Calculated properties

formula & symmetry & system & expt. & method & remark & result \\
\hline
elpasolite Cs$_{2}$KGaF$_{6}$ & - & lattice fixed to that of Rb$_{2}$KGaF$_{6}$ & - & HSE06+BSE & - & binding energy of the lowest zero-momentum exciton 1.784 eV; lowest bright exciton energy 7.560 eV; n at 589 nm including e–h interaction 1.573 \\
tetragonal Ba$_{2}$Ca$_{4}$TiO$_{8}$ & I4/mmm, tetragonal & lattice fixed to that of Ba$_{2}$Sr$_{4}$TiO$_{8}$ & - & HSE06+BSE & - & binding energy of the lowest zero-momentum exciton 1.108 eV; reflectance R at λ = 589 nm 11.78 %; optical constant n at 589 nm 2.046 \\
cubic SiCl$_{4}$ (silicon(IV) chloride) & I$\bar{4}$3m, cubic & at p = 1 GPa & - & G0W0+BSE & - & binding energy of the lowest zero-momentum exciton 2.523 eV; lowest bright exciton energy 8.008 eV; n at 589 nm including e–h interaction 1.605 \\
AgSnGaF6 & P312 & -1% biaxial strain in the (11-20) plane & - & HSE06+BSE & - & binding energy of the lowest zero-momentum exciton 1.661 eV \\
rhombohedral Ag$_{2}$PbSe$_{2}$O$_{8}$ & R$\bar{3}$m, rhombohedral & - & - & HSE06+BSE & - & binding energy of the lowest zero-momentum exciton 0.593 eV; n at 589 nm including e–h interaction 2.091 \\
rhombohedral elemental sulfur & R$\bar{3}$, rhombohedral & at p = 2 GPa & S (α, orthorhombic, Fddd) at ambient pressure: refractive index = 2.0377 (at 589 nm, orthorhombic) & HSE06+BSE & - & binding energy of the lowest zero-momentum exciton 0.483 eV; n at 589 nm including e–h interaction 2.681 \\
Rb3TeO3F3 & R3 & on the lattice of Cs3TeO3F3 & - & HSE06+BSE & - & binding energy of the lowest zero-momentum exciton 2.813 eV; lowest bright exciton energy 2.389 eV \\
orthorhombic GaVO$_{4}$ (gallium orthovanadate) & Cmcm, orthorhombic & - & - & HSE06+BSE & - & binding energy of the lowest zero-momentum exciton 1.295 eV; lowest bright exciton energy 3.587 eV; n at 589 nm including e–h interaction 2.131 \\
NaAgZn2F6 & P4/mmm & - & - & HSE06+BSE & - & binding energy of the lowest zero-momentum exciton 2.449 eV \\
CBrN & Pmmn & on the lattice of CIN & - & HSE06+BSE & - & binding energy of the lowest zero-momentum exciton 3.137 eV; lowest bright exciton energy 3.458 eV; n at 589 nm including e–h interaction 1.669 \\
MgPbF6 & R-3 & - & - & G0W0+BSE & - & binding energy of the lowest zero-momentum exciton 1.146 eV; lowest bright exciton energy 4.314 eV; n at 589 nm including e–h interaction 1.678 \\
trigonal NaGeO$_{6}$I & P312, trigonal & - & - & HSE06+BSE & - & binding energy of the lowest zero-momentum exciton 1.490 eV; lowest bright exciton energy 4.143 eV; n at 589 nm including e–h interaction 1.870 \\
monoclinic lanthanum orthotantalate & - & - & - & HSE06+BSE & doubtful & binding energy of the lowest zero-momentum exciton 0.568 eV; n at 589 nm including e–h interaction 2.270 \\
Sr2CaAsPO8 & R3m & - & - & HSE06+BSE & - & binding energy of the lowest zero-momentum exciton 1.236 eV; reflectance R at λ = 589 nm 8.080 %; optical constant n at 589 nm 1.794 \\
tetragonal ordered Sc$_{0.5}$Al$_{0.5}$N & P$\bar{4}$m2, tetragonal & - & - & HSE06+BSE & - & binding energy of the lowest zero-momentum exciton 0.421 eV; n at 589 nm including e–h interaction 2.441 \\
scheelite strontium tungsten oxide & - & under uniaxial strain of -3% in the [110] direction & unstrained SrWO4 (I41/a): refractive index = 1.8719 (at 589 nm, along c) & HSE06+BSE & - & binding energy of the lowest zero-momentum exciton 1.791 eV; lowest bright exciton energy 4.609 eV; n at 589 nm including e–h interaction 1.945 \\